{"compound": "Y3Ag", "space_group": "P4/mmm", "method": "DFT (r2SCAN)", "magnetization [T]": 0.23, "spin polarization of the density of states at the Fermi level [%]": 41}
{"compound": "orthorhombic RhZnRbF6", "space_group": "No. 74", "method": "DFT (r2SCAN)", "V_zz(Rb) [×10²¹ V/m²]": -0.62, "EFG asymmetry parameter η at the Rb site": 0.32, "magnitude of C_Q(Rb) [MHz]": 2.00, "frequency of the uppermost Rb NQR line [MHz]": 1.01, "V_zz(Zn) [×10²¹ V/m²]": -4.21, "EFG asymmetry parameter η at the Zn site": 0.12}
{"compound": "monoclinic AuPd6La2B", "space_group": "No. 12", "method": "DFT (r2SCAN)", "spectral width of the hyperbolic regime [eV]": 0.00, "mean imaginary dielectric constant ε₂ due to interband transitions at wavelengths of 800 to 2500 nm": 34}
{"compound": "orthorhombic Mg3Sr3Ba2", "space_group": "No. 71", "method": "DFT (r2SCAN)", "net magnetization [μ_B/atom]": 0.00}